{"compound": "CuNiI4", "space_group": "C2", "method": "r²SCAN+U+rVV10", "Vzz(Cu) [×10²¹ V/m²]": -1.06, "EFG asymmetry parameter η at the Cu site": 0.33, "Cu quadrupolar coupling magnitude [MHz]": 5.63, "highest NQR transition frequency for Cu [MHz]": 2.87, "Vzz(Ni) [×10²¹ V/m²]": 5.33, "EFG asymmetry parameter η at the Ni site": 0.65}
{"compound": "Cu2 Sc2 Sn1", "space_group": "Cmmm", "method": "r²SCAN", "Vzz(Sc) [×10²¹ V/m²]": -0.98, "EFG asymmetry parameter η at the Sc site": 0.44, "Sc quadrupolar coupling magnitude [MHz]": 5.23, "highest NQR transition frequency for Sc [MHz]": 1.10, "Vzz(Cu) [×10²¹ V/m²]": 6.32, "EFG asymmetry parameter η at the Cu site": 0.82}
{"compound": "Ag3 Ca1 O13 P3", "space_group": "P2_1/m", "method": "r²SCAN", "Vzz(Ca) [×10²¹ V/m²]": -2.92, "EFG asymmetry parameter η at the Ca site": 0.49, "Ca quadrupolar coupling magnitude [MHz]": 2.88, "highest NQR transition frequency for Ca [MHz]": 0.602}
{"compound": "Ba2 Pd6 Pt1 Sb1", "space_group": "C2/m", "method": "r²SCAN", "Vzz(Ba) [×10²¹ V/m²]": -2.47, "EFG asymmetry parameter η at the Ba site": 0.85, "Ba quadrupolar coupling magnitude [MHz]": 14.1, "highest NQR transition frequency for Ba [MHz]": 7.86, "Vzz(Sb) [×10²¹ V/m²]": -16.3, "EFG asymmetry parameter η at the Sb site": 0.41}
{"compound": "Ag1 Pt2 Y2", "space_group": "P4/mbm", "method": "r²SCAN", "Vzz(Y) [×10²¹ V/m²]": 5.94, "EFG asymmetry parameter η at the Y site": 0.31, "Vzz(Ag) [×10²¹ V/m²]": 11.0, "EFG asymmetry parameter η at the Ag site": 0.00}
{"compound": "Na2HPO4", "space_group": "P21", "method": "r²SCAN", "Vzz(H) [×10²¹ V/m²]": 1.95, "EFG asymmetry parameter η at the H site": 0.19, "H quadrupolar coupling magnitude [MHz]": 0.135, "highest NQR transition frequency for H [MHz]": 0.108, "Vzz(P) [×10²¹ V/m²]": 4.93, "EFG asymmetry parameter η at the P site": 0.49}
{"compound": "La4 O13 Si3 Sr1", "space_group": "P6_3", "method": "r²SCAN", "Vzz(Sr) [×10²¹ V/m²]": -6.76, "EFG asymmetry parameter η at the Sr site": 0.00, "Sr quadrupolar coupling magnitude [MHz]": 49.8, "highest NQR transition frequency for Sr [MHz]": 8.31, "Vzz(Si) [×10²¹ V/m²]": 0.91, "EFG asymmetry parameter η at the Si site": 0.97}
{"compound": "Ba1 P1 Ru1 Sn1", "space_group": "P4/nmm", "method": "r²SCAN+rVV10", "Vzz(Ba) [×10²¹ V/m²]": -13.0, "EFG asymmetry parameter η at the Ba site": 0.00, "Ba quadrupolar coupling magnitude [MHz]": 74.3, "highest NQR transition frequency for Ba [MHz]": 37.1, "Vzz(Ru) [×10²¹ V/m²]": 3.97, "EFG asymmetry parameter η at the Ru site": 0.00}
{"compound": "Ca6 F1 Ga2 N1", "space_group": "Fm-3m", "method": "r²SCAN", "Vzz(F) [×10²¹ V/m²]": 0.00}
{"compound": "Br4 K1 Pd1 Tl1", "space_group": "Pmmm", "method": "r²SCAN+rVV10", "Vzz(Br) [×10²¹ V/m²]": 34.6, "EFG asymmetry parameter η at the Br site": 0.09, "Br quadrupolar coupling magnitude [MHz]": 258, "highest NQR transition frequency for Br [MHz]": 129}
{"compound": "C2H12B2N2", "space_group": "P21/c", "method": "r²SCAN+rVV10", "Vzz(C) [×10²¹ V/m²]": 4.22, "EFG asymmetry parameter η at the C site": 0.59, "Vzz(B) [×10²¹ V/m²]": 1.38, "EFG asymmetry parameter η at the B site": 0.25, "B quadrupolar coupling magnitude [MHz]": 1.35, "highest NQR transition frequency for B [MHz]": 0.684}
{"compound": "Al2 Cs1 Ga1 I8", "space_group": "R-3", "method": "r²SCAN+rVV10", "Vzz(Cs) [×10²¹ V/m²]": -0.90, "EFG asymmetry parameter η at the Cs site": 0.00, "Cs quadrupolar coupling magnitude [MHz]": 0.075, "highest NQR transition frequency for Cs [MHz]": 0.016, "Vzz(Ga) [×10²¹ V/m²]": -0.181, "EFG asymmetry parameter η at the Ga site": 0.00}
{"compound": "Cl4 Pb1 Sn1", "space_group": "P2_1/c", "method": "r²SCAN+rVV10", "Vzz(Pb) [×10²¹ V/m²]": 9.67, "EFG asymmetry parameter η at the Pb site": 0.10, "Vzz(Sn) [×10²¹ V/m²]": 3.67, "EFG asymmetry parameter η at the Sn site": 0.15}
{"compound": "Pd1 Si2 Y1", "space_group": "Pnma", "method": "r²SCAN", "Vzz(Y) [×10²¹ V/m²]": 2.15, "EFG asymmetry parameter η at the Y site": 0.09, "Vzz(Pd) [×10²¹ V/m²]": 2.30, "EFG asymmetry parameter η at the Pd site": 0.19, "Pd quadrupolar coupling magnitude [MHz]": 36.8, "highest NQR transition frequency for Pd [MHz]": 11.0}
{"compound": "Na2MgZnBi2", "space_group": "Ibam", "method": "r²SCAN+rVV10", "Vzz(Na) [×10²¹ V/m²]": -0.22, "EFG asymmetry parameter η at the Na site": 0.23, "Na quadrupolar coupling magnitude [MHz]": 0.561, "highest NQR transition frequency for Na [MHz]": 0.283, "Vzz(Mg) [×10²¹ V/m²]": 0.31, "EFG asymmetry parameter η at the Mg site": 0.07}
{"compound": "Ca2ZnSi2O7", "space_group": "P-421m", "method": "r²SCAN", "Vzz(Ca) [×10²¹ V/m²]": -2.84, "EFG asymmetry parameter η at the Ca site": 0.43, "Ca quadrupolar coupling magnitude [MHz]": 2.80, "highest NQR transition frequency for Ca [MHz]": 0.589, "Vzz(Zn) [×10²¹ V/m²]": 1.33, "EFG asymmetry parameter η at the Zn site": 0.00}
{"compound": "Ti4BiN", "space_group": "Cmcm", "method": "r²SCAN", "Vzz(Bi) [×10²¹ V/m²]": -15.5, "EFG asymmetry parameter η at the Bi site": 0.42, "Bi quadrupolar coupling magnitude [MHz]": 158, "highest NQR transition frequency for Bi [MHz]": 26.0, "Vzz(N) [×10²¹ V/m²]": -1.63, "EFG asymmetry parameter η at the N site": 0.05}
{"compound": "Rb2LiRuF6", "space_group": "Fm-3m", "method": "r²SCAN", "Vzz(F) [×10²¹ V/m²]": 12.9, "EFG asymmetry parameter η at the F site": 0.00}
{"compound": "Au5 In1 Pd2", "space_group": "Pbam", "method": "r²SCAN", "Vzz(Pd) [×10²¹ V/m²]": -3.44, "EFG asymmetry parameter η at the Pd site": 0.07, "Pd quadrupolar coupling magnitude [MHz]": 54.8, "highest NQR transition frequency for Pd [MHz]": 16.4, "Vzz(In) [×10²¹ V/m²]": 6.53, "EFG asymmetry parameter η at the In site": 0.12}
{"compound": "Au1 Ba3 In2 Sr3", "space_group": "P-62m", "method": "r²SCAN", "Vzz(Ba) [×10²¹ V/m²]": 9.78, "EFG asymmetry parameter η at the Ba site": 0.66, "Ba quadrupolar coupling magnitude [MHz]": 55.8, "highest NQR transition frequency for Ba [MHz]": 29.9, "Vzz(In) [×10²¹ V/m²]": 17.7, "EFG asymmetry parameter η at the In site": 0.00}
{"compound": "ZnHf6N3", "space_group": "P21/m", "method": "r²SCAN", "Vzz(Zn) [×10²¹ V/m²]": 6.11, "EFG asymmetry parameter η at the Zn site": 0.53, "Zn quadrupolar coupling magnitude [MHz]": 18.0, "highest NQR transition frequency for Zn [MHz]": 5.15}
{"compound": "Ag2 Cr2 Mn1 S6", "space_group": "C2/m", "method": "r²SCAN", "Vzz(Cr) [×10²¹ V/m²]": 1.66, "EFG asymmetry parameter η at the Cr site": 0.50, "Cr quadrupolar coupling magnitude [MHz]": 6.04, "highest NQR transition frequency for Cr [MHz]": 3.14}
{"compound": "Ga1 Sr2 Zn5", "space_group": "Cmcm", "method": "r²SCAN", "Vzz(Ga) [×10²¹ V/m²]": 4.53, "EFG asymmetry parameter η at the Ga site": 0.21, "Ga quadrupolar coupling magnitude [MHz]": 18.7, "highest NQR transition frequency for Ga [MHz]": 9.44}
{"compound": "Cl5 Na1 Tc1", "space_group": "C2/c", "method": "r²SCAN+rVV10", "Vzz(Na) [×10²¹ V/m²]": -0.90, "EFG asymmetry parameter η at the Na site": 0.53, "Na quadrupolar coupling magnitude [MHz]": 2.25, "highest NQR transition frequency for Na [MHz]": 1.18, "Vzz(Tc) [×10²¹ V/m²]": 11.8, "EFG asymmetry parameter η at the Tc site": 0.35}
{"compound": "Hf1 Pt2 Zn1", "space_group": "I4/mmm", "method": "r²SCAN", "Vzz(Hf) [×10²¹ V/m²]": -5.27, "EFG asymmetry parameter η at the Hf site": 0.00, "Hf quadrupolar coupling magnitude [MHz]": 429, "highest NQR transition frequency for Hf [MHz]": 91.9, "Vzz(Zn) [×10²¹ V/m²]": 0.57, "EFG asymmetry parameter η at the Zn site": 0.00}
{"compound": "Al3 Cu2 Hf2 Ni1 Sc1", "space_group": "Amm2", "method": "r²SCAN", "Vzz(Sc) [×10²¹ V/m²]": -2.75, "EFG asymmetry parameter η at the Sc site": 0.33, "Sc quadrupolar coupling magnitude [MHz]": 14.6, "highest NQR transition frequency for Sc [MHz]": 3.10, "Vzz(Hf) [×10²¹ V/m²]": -15.4, "EFG asymmetry parameter η at the Hf site": 0.37}
{"compound": "Rb4PtP2", "space_group": "R-3m", "method": "r²SCAN+rVV10", "Vzz(P) [×10²¹ V/m²]": -6.83, "EFG asymmetry parameter η at the P site": 0.04}
{"compound": "Ag1 Sc1 Se4 Sn1", "space_group": "Imma", "method": "r²SCAN+rVV10", "Vzz(Sn) [×10²¹ V/m²]": -2.42, "EFG asymmetry parameter η at the Sn site": 0.83}
{"compound": "CsScSnI6", "space_group": "P312", "method": "r²SCAN+rVV10", "Vzz(Cs) [×10²¹ V/m²]": -3.43, "EFG asymmetry parameter η at the Cs site": 0.00, "Cs quadrupolar coupling magnitude [MHz]": 0.285, "highest NQR transition frequency for Cs [MHz]": 0.061, "Vzz(Sc) [×10²¹ V/m²]": -0.27, "EFG asymmetry parameter η at the Sc site": 0.00}
{"compound": "PdSO4 (palladium sulfate)", "space_group": "P4_2/m", "method": "r²SCAN", "Vzz(S) [×10²¹ V/m²]": -1.07, "EFG asymmetry parameter η at the S site": 0.00, "S quadrupolar coupling magnitude [MHz]": 1.79, "highest NQR transition frequency for S [MHz]": 0.896, "Vzz(O) [×10²¹ V/m²]": 13.9, "EFG asymmetry parameter η at the O site": 0.57}
{"compound": "AgZnScCl6", "space_group": "P-31c", "method": "r²SCAN", "Vzz(Sc) [×10²¹ V/m²]": 0.37, "EFG asymmetry parameter η at the Sc site": 0.00, "Sc quadrupolar coupling magnitude [MHz]": 1.97, "highest NQR transition frequency for Sc [MHz]": 0.421, "Vzz(Cl) [×10²¹ V/m²]": -8.51, "EFG asymmetry parameter η at the Cl site": 0.36}
{"compound": "Mn2 Pt1 Rh1", "space_group": "P4/mmm", "method": "r²SCAN", "Vzz(Mn) [×10²¹ V/m²]": -1.38, "Mn quadrupolar coupling magnitude [MHz]": 11.0, "highest NQR transition frequency for Mn [MHz]": 3.29, "Vzz(Rh) [×10²¹ V/m²]": 2.80, "EFG asymmetry parameter η at the Rh site": 0.00}